Calculated properties

titanium niobium oxide (TiNb2O7) (Cm) by DFT (r2SCAN) => mean Bader charge (Ti) 2.35 e, mean Bader charge (Nb) 2.87 e, mean Bader charge (O) -1.16 e
ScRh2Ge (scandium rhodium germanide) (P4/mmm) by DFT (r2SCAN) => mean Bader charge (Sc) 1.59 e, mean Bader charge (Rh) -0.78 e, mean Bader charge (Ge) -0.03 e
Sc-Ga-Sn compound Sc4Ga3Sn (Imm2) by DFT (r2SCAN) => mean Bader charge (Sc) 1.48 e, mean Bader charge (Ga) -1.46 e, mean Bader charge (Sn) -1.56 e
LaY2P3 (Immm) by DFT (r2SCAN) => mean Bader charge (La) 1.70 e, mean Bader charge (Y) 1.87 e, mean Bader charge (P) -1.81 e
Li6FeBr8 (I4/mmm) by r2SCAN+U => mean Bader charge (Li) 0.91 e, mean Bader charge (Fe) 1.25 e, mean Bader charge (Br) -0.84 e
RbBiP2S6 (P21) by r2SCAN+rVV10 => mean Bader charge (Rb) 0.84 e, mean Bader charge (Bi) 1.45 e, mean Bader charge (P) 1.36 e, mean Bader charge (S) -0.83 e
Ti-Fe-Zn compound Ti8FeZn3 (P4/mmm) by DFT (r2SCAN) => mean Bader charge (Ti) 0.68 e, mean Bader charge (Fe) -1.55 e, mean Bader charge (Zn) -1.11 e
SrAuGa2Ge (Imm2) by DFT (r2SCAN) => mean Bader charge (Sr) 1.42 e, mean Bader charge (Au) -1.13 e, mean Bader charge (Ga) -0.02 e, mean Bader charge (Ge) -0.26 e
Rh-Ir-Pt compound Rh2IrPt (P4/mmm) by DFT (r2SCAN) => mean Bader charge (Rh) 0.14 e, mean Bader charge (Ir) -0.05 e, mean Bader charge (Pt) -0.24 e
ThCr2Si2-type As2BaRu2 (I4/mmm) by DFT (r2SCAN) => mean Bader charge (Ba) 1.34 e, mean Bader charge (Ru) -0.19 e, mean Bader charge (As) -0.48 e
SrAg2ScF8 (strontium silver scandium fluoride) (P-1) by DFT (r2SCAN) => mean Bader charge (Ag) 1.07 e, mean Bader charge (Sr) 1.73 e, mean Bader charge (Sc) 2.26 e, mean Bader charge (F) -0.77 e
Sc2HfRh3Si3 (scandium hafnium rhodium silicide) (Amm2) by DFT (r2SCAN) => mean Bader charge (Sc) 1.59 e, mean Bader charge (Hf) 1.68 e, mean Bader charge (Rh) -1.07 e, mean Bader charge (Si) -0.56 e
Y-Rh-Ga compound Y3Rh2Ga4 (C2/m) by DFT (r2SCAN) => mean Bader charge (Y) 1.68 e, mean Bader charge (Rh) -1.48 e, mean Bader charge (Ga) -0.53 e
Ag3Co(NH3)2(CN)6 (C2/c) by r2SCAN+rVV10 => mean Bader charge (Ag) 0.63 e, mean Bader charge (Co) 1.01 e, mean Bader charge (C) 0.90 e, mean Bader charge (N) -1.36 e, mean Bader charge (H) 0.44 e
PdCrGeO6 (P42nm) by DFT (r2SCAN) => mean Bader charge (Pd) 1.60 e, mean Bader charge (Cr) 2.11 e, mean Bader charge (Ge) 2.57 e, mean Bader charge (O) -1.05 e
Ba2NO3Ta (Immm) by DFT (r2SCAN) => mean Bader charge (Ba) 1.51 e, mean Bader charge (Ta) 2.82 e, mean Bader charge (O) -1.39 e, mean Bader charge (N) -1.69 e
BaNi5As2 (Immm) by DFT (r2SCAN) => mean Bader charge (Ba) 1.18 e, mean Bader charge (Ni) -0.03 e, mean Bader charge (As) -0.51 e
Sr6InRu2O12 (strontium indium ruthenium oxide) (C2/m) by DFT (r2SCAN) => mean Bader charge (Sr) 1.60 e, mean Bader charge (In) 1.96 e, mean Bader charge (Ru) 1.97 e, mean Bader charge (O) -1.29 e
HfTa2N4 (Cmcm) by DFT (r2SCAN) => mean Bader charge (Hf) 2.36 e, mean Bader charge (Ta) 2.35 e, mean Bader charge (N) -1.77 e
Co-Ni compound Co2Ni3 (Fdd2) by DFT (r2SCAN) => mean Bader charge (Co) 0.17 e, mean Bader charge (Ni) -0.11 e
Sr5ZrTi4O15 (R-3m) by DFT (r2SCAN) => mean Bader charge (Sr) 1.63 e, mean Bader charge (Zr) 2.62 e, mean Bader charge (Ti) 2.35 e, mean Bader charge (O) -1.34 e
Fe-Co-Al compound Fe2CoAl8 (C2/m) by DFT (r2SCAN) => mean Bader charge (Fe) -3.11 e, mean Bader charge (Co) -4.11 e, mean Bader charge (Al) 1.29 e
Mg-Pd-Au compound MgPd14Au (Amm2) by DFT (r2SCAN) => mean Bader charge (Mg) 1.63 e, mean Bader charge (Pd) -0.09 e, mean Bader charge (Au) -0.41 e
Sc4Mg3Hf (P4/mmm) by DFT (r2SCAN) => mean Bader charge (Sc) 0.89 e, mean Bader charge (Mg) -0.67 e, mean Bader charge (Hf) -1.56 e